Simulation summary

r2SCAN+U, quasi-harmonic to first order, at constant pressure, with the electrons' part, if any run on rhombohedral lead nickelate (PbNiO3) (R3c) finished: C_P (r²SCAN+U, T = 300 K) = 102.0 J/(mol K)
PBEsol+DMFT run on tetragonal Ta-Mo-Co-Al compound TaMoCo4Al2 (P4/mmm), (001) in-plane biaxial strain of +1.5%, no out-of-plane cell relaxation finished: Sommerfeld parameter γ = 65.344 mJ/(mol K²)
r2SCAN, harmonic run on MgIr3 (Imm2) finished: ratio of the frequencies just above and just below the lowest phonon gap in r2SCAN (1 for a gapless spectrum) = 1, zero-point energy (r2SCAN) = 34.6 meV per atom, vibrational contribution to the entropy at 298 K using the r²SCAN functional = 124.8 J/(mol K)
PET-OMAD-S (machine-learned potential) run on rhombohedral CdGaAsS (R3m) finished: lowest q = 0 optical phonon frequency ν_opt (minus sign if imaginary) = 46.65 cm⁻¹, orientation-averaged linear thermal expansion coefficient α_L(300 K) = 6.202 ppm/°C, linear thermal expansivity normal to the c-axis at room temperature = 4.990 ppm/°C, linear expansion coefficient α_∥c at room temperature = 8.627 ppm/°C, overall Grueneisen parameter (T = 300 K) = 0.692, Cp (300 K) = 93.28 J/(mol K)
PBEsol+DMFT run on tetragonal Ca-Co-Sn compound CaCo2Sn2 (I4/mmm) finished: Sommerfeld parameter γ = 9.040 mJ/(mol K²)
PBEsol+DMFT run on monoclinic molybdenum diarsenide (MoAs2) (C2/m) finished: Sommerfeld parameter γ = 2.679 mJ/(mol K²)
PBEsol+DMFT run on Ru2BiO6 (P-31m) finished: Sommerfeld parameter γ = 68.337 mJ/(mol K²)
r2SCAN+U run on cubic radium ytterbium tungsten oxide Ra2YbWO6 (Fm-3m) finished: E_above_hull = 6 meV per atom, density of states at the Fermi level = 0.40 per eV per atom, unrenormalised electronic heat capacity coefficient = 9.5 mJ/(mol K²), ρ_calc = 9.86 g/cm³
PET-OMAD-S (machine-learned potential) run on BaCaMo2O8 (I-4) finished: orientation-averaged linear thermal expansion coefficient α_L(300 K) = 16.85 ppm/°C, overall Grueneisen parameter (T = 300 K) = 1.561, Cp (300 K) = 237.6 J/(mol K), entropy at 298.15 K = 285.0 J/(mol K)
r²SCAN run on hexagonal Ta4AuC2S (P-6m2) finished: E_above_hull = 70 meV per atom, cohesive energy E_c = 7.34 eV/atom, density of states at the Fermi level = 0.28 per eV per atom, unrenormalised electronic heat capacity coefficient = 5.20 mJ/(mol K²), ρ_calc = 14.32 g/cm³, formation energy per atom including spin-orbit coupling = -0.663 eV/atom
r2SCAN+rVV10 run on monoclinic Sr6TeSe2S3 (C2/m) finished: 50 K vibrational entropy = 53 J/(mol K), 100 K vibrational entropy = 168 J/(mol K), 200 K vibrational entropy = 342 J/(mol K), 298 K vibrational entropy = 455 J/(mol K), 600 K vibrational entropy = 659 J/(mol K), 1000 K vibrational entropy = 811 J/(mol K)
r2SCAN+rVV10 run on monoclinic Ba2GeBiAs (P21/m) finished: E_above_hull = 62 meV per atom, cohesive energy E_c = 3.76 eV/atom, density of states at the Fermi level = 0.13 per eV per atom, unrenormalised electronic heat capacity coefficient = 1.50 mJ/(mol K²), ρ_calc = 5.78 g/cm³, formation energy per atom including spin-orbit coupling = -0.937 eV/atom
r²SCAN run on Y2Pd4AlSn3 (P-4m2) finished: E_above_hull = 90 meV per atom, cohesive energy E_c = 4.59 eV/atom, density of states at the Fermi level = 0.47 per eV per atom, unrenormalised electronic heat capacity coefficient = 11.0 mJ/(mol K²), ρ_calc = 7.89 g/cm³, formation energy per atom including spin-orbit coupling = -0.786 eV/atom
PBEsol+DMFT at 600 K with a fixed double counting, paramagnetic run on rock-salt VC (Fm-3m) finished: DMFT spectral gap in the paramagnetic state = 0.0 eV, m*/m_DFT from DMFT = 1.20, electronic specific heat coefficient γ per formula unit from dynamical mean-field theory = 3.1 mJ/(mol K²), largest single-axis instantaneous local moment from dynamical mean-field theory = 1.73 μ_B, max. long-lived local moment m_z (DMFT, PM phase) = 0.10 μ_B [observed: band gap = 0 eV (NaCl type, a metal, no gap), Sommerfeld coefficient = 3.14 mJ/(mol K²) (nearly stoichiometric, composition closest to 1:1)]
r2SCAN+rVV10 run on SiMgOx glass (Si:Mg = 66:34) (remark: a learned potential made the glass) finished: vibrational contribution to the entropy at room temperature = 1.76 k_B per atom, vibrational zero-point energy = 96.1 meV per atom
r²SCAN run on orthorhombic Zr-Rh-Pt compound Zr2RhPt5 (Pbam) finished: E_above_hull = 0.0 meV per atom, cohesive energy E_c = 6.74 eV/atom, density of states at the Fermi level = 0.42 per eV per atom, unrenormalised electronic heat capacity coefficient = 7.84 mJ/(mol K²), ρ_calc = 16.31 g/cm³, formation energy per atom including spin-orbit coupling = -1.058 eV/atom